crystal, space group, method, result
orthorhombic B2 Hf2 Mo1, Immm, r2SCAN, interband ε2 (0.5 eV) 74; interband ε2 (0.75 eV) 48; interband ε2 (1 eV) 34; interband ε2 (1.25 eV) 28; interband ε2 (1.5 eV) 25; interband ε2 (2 eV) 20
Pd4AuTe8, R-3m, r2SCAN+rVV10, interband ε2 (3 eV) 7.8; interband ε2 (5 eV) 4.3
trigonal Co2 Ga3, P-3m1, r2SCAN, interband ε2 (0.5 eV) 53; interband ε2 (0.75 eV) 31; interband ε2 (1 eV) 18; interband ε2 (1.25 eV) 18; interband ε2 (1.5 eV) 15; interband ε2 (2 eV) 9.9
monoclinic Ga11 La1 Rh1, C2/m, r2SCAN, interband ε2 (3 eV) 18; interband ε2 (5 eV) 6.4
orthorhombic Nb1 Pd1 Pt6, Fmmm, r2SCAN, interband ε2 (3 eV) 19; interband ε2 (5 eV) 6.9
tetragonal strontium diazenide, I4/mmm, r2SCAN, interband ε2 (3 eV) 0.83; interband ε2 (5 eV) 1.2
tetragonal Ru3 Sc2 Ti1, P4/mmm, r2SCAN, interband ε2 (0.5 eV) 35; interband ε2 (0.75 eV) 15; interband ε2 (1 eV) 5.5; interband ε2 (1.25 eV) 3.8; interband ε2 (1.5 eV) 7.8; interband ε2 (2 eV) 20
tetragonal Sc4 Zr5, I4/mmm, r2SCAN, interband ε2 (3 eV) 13; interband ε2 (5 eV) 6.0
Pd3Se4, Fd-3m, r2SCAN, interband ε2 (3 eV) 10; interband ε2 (5 eV) 4.9
tetragonal Ag1 Ga2 Zr2, P4/mbm, r2SCAN, interband ε2 (0.5 eV) 54; interband ε2 (0.75 eV) 36; interband ε2 (1 eV) 27; interband ε2 (1.25 eV) 25; interband ε2 (1.5 eV) 24; interband ε2 (2 eV) 20
monoclinic Ga1 S5 Sc6, C2/m, r2SCAN, interband ε2 (3 eV) 5.3; interband ε2 (5 eV) 5.4
Ba3Ag3In, Cmcm, r2SCAN, interband ε2 (0.5 eV) 68; interband ε2 (0.75 eV) 48; interband ε2 (1 eV) 28; interband ε2 (1.25 eV) 24; interband ε2 (1.5 eV) 19; interband ε2 (2 eV) 13
orthorhombic In3 Sr2 Zn2, Cmcm, r2SCAN, interband ε2 (3 eV) 9.5; interband ε2 (5 eV) 4.2
orthorhombic Fe2 Ir1, Cmcm, r2SCAN, interband ε2 (3 eV) 20; interband ε2 (5 eV) 9.0
tetragonal In1 Nd2 Ni2, P4/mbm, r2SCAN, interband ε2 (0.5 eV) 91; interband ε2 (0.75 eV) 60; interband ε2 (1 eV) 34; interband ε2 (1.25 eV) 25; interband ε2 (1.5 eV) 26; interband ε2 (2 eV) 19
tetragonal Hf1 N5 Y4, I4, r2SCAN, interband ε2 (3 eV) 3.9; interband ε2 (5 eV) 4.3